As1 Ge5 Hg1 Sb1 Si2 [Imm2]
functional: HSEsol
net magnetic moment: 0.00 μB/formula unit

Pu1 Se1 Te2 [Cmcm]
functional: r2SCAN+rVV10
net magnetic moment: 0.00 μB/formula unit

Co1 Fe1 Pt2 [Imm2]
functional: r²SCAN
net magnetic moment: 6.16 μB/formula unit

Ge3 Mn2 V1 [Cmmm]
functional: r²SCAN
net magnetic moment: 3.44 μB/formula unit

Ga2 O3 [P-3m1]
functional: r2SCAN+rVV10
net magnetic moment: 0.00 μB/formula unit

Pd13Hg3 [Amm2]
functional: r²SCAN
net magnetic moment: 0.00 μB/formula unit

Ca6 O8 V1 [Fm-3m]
functional: r²SCAN
remark: other calculations of this phase find no net moment
net magnetic moment: 1.00 μB/formula unit

B3 H2 Hg1 [Fmmm]
functional: r2SCAN+rVV10
net magnetic moment: 0.00 μB/formula unit

CrBrCl2 [C2/m]
functional: r2SCAN+rVV10
remark: the magnetic order is undecided
net magnetic moment: 3.0 μB/formula unit

Ga3 Rh1 [P42/mnm]
functional: r2SCAN+D4
net magnetic moment: 0.00 μB/formula unit

Cs2 O5 Te2 [Imm2]
functional: r²SCAN
net magnetic moment: 0.00 μB/formula unit

In2 Mg3 Sc3 [R3m]
functional: r2SCAN+rVV10
net magnetic moment: 0.86 μB/formula unit

FePdPt2 [P4/mmm]
functional: GGA-PBEsol
remark: other calculations of this phase find no net moment
net magnetic moment: 4.34 μB/formula unit

Cr1 Mn3 Se8 [R-3m]
functional: r2SCAN+rVV10
net magnetic moment: 11.26 μB/formula unit

ternary skutterudite Ge3Ir2Se3 [R-3]
functional: r2SCAN+rVV10
net magnetic moment: 0.00 μB/formula unit

Ag1 Te2 Tm1 [P-421m]
functional: HISS
remark: other calculations of this phase find no net moment
net magnetic moment: 2.0 μB/formula unit

EuIG (Eu3Fe5O12)
functional: PBE+D3
net magnetic moment: 13.03 μB/formula unit

Co1 K1 O2 [P1]
functional: r²SCAN
net magnetic moment: 0.00 μB/formula unit

Fe3 Si1 Ti2 [Immm]
functional: r2SCAN+rVV10
net magnetic moment: 0.00 μB/formula unit

Sr2NiPoO6 [Fm-3m]
functional: r2SCAN+U
net magnetic moment: 0.00 μB/formula unit

H2 Mn1 O2 [C2/m]
functional: DFT-LDA
net magnetic moment: 0.00 μB/formula unit

Gd2VO2Se2 [C2/m]
functional: r²SCAN
net magnetic moment: 0.00 μB/formula unit

Be6Al6C3Se5S4 [P-4m2]
functional: r²SCAN
net magnetic moment: 0.00 μB/formula unit

CrAsSe [P213]
functional: r²SCAN
net magnetic moment: 3.0 μB/formula unit